Computed values

Crystal & Space group & Theory & ⟨ε2^inter⟩ (λ = 800–2500 nm) & Mean absorption cross section per unit volume of a small sphere in water at wavelengths from 700 to 1350 nm [μm² per μm³] & Mean absorption cross section per unit volume of a small sphere in water at wavelengths from 400 to 700 nm [μm² per μm³] \\
\hline
ScAu₂ & I4/mmm, No. 139 & r2SCAN meta-GGA & 9.4 & 6.6 & 15.1 \\
Ca₃Ni₃Al & Cmcm, No. 63 & r2SCAN meta-GGA & 31.3 & 6.9 & 22.2 \\